We ran HSE06 hybrid DFT on Ga₃InP₂As₂ [Amm2] (remark: without LO-TO splitting) and found that its highest zone-center phonon is 350 cm⁻¹.
We ran r2SCAN meta-GGA on NbNi3 [Pmmn] (-1% uniaxial strain along [010]) (remark: without LO-TO splitting) and found that its highest zone-center phonon is 272 cm⁻¹.
When CrScF₆ [Fm3̄m] is calculated with r2SCAN+U (remark: has imaginary modes; without LO-TO splitting), the highest zone-center phonon is 675 cm⁻¹.
We ran r2SCAN meta-GGA on Be₂Rb₂Si₂O₇ [Pnn2] (remark: without LO-TO splitting) and found that its highest zone-center phonon is 1167 cm⁻¹.
We ran SevenNet-l3i5 (machine-learned potential) on Mo₈Ni₂Ta [C2/m] (remark: without LO-TO splitting) and found that its highest zone-center phonon is 214 cm⁻¹.
When ZnTaF6 [P312] is calculated with DFT (PBEsol) (remark: doubtful: a missing or small moment may come from starting with too little spin, or none; without LO-TO splitting), the highest zone-center phonon is 509 cm⁻¹.
When Cu₂PbO₂ [C2/c] is calculated with r2SCAN meta-GGA (remark: without LO-TO splitting), the highest zone-center phonon is 610 cm⁻¹.
We ran r2SCAN+U on Mo₂FeKO₈ [C2/c] (remark: without LO-TO splitting) and found that its highest zone-center phonon is 975 cm⁻¹.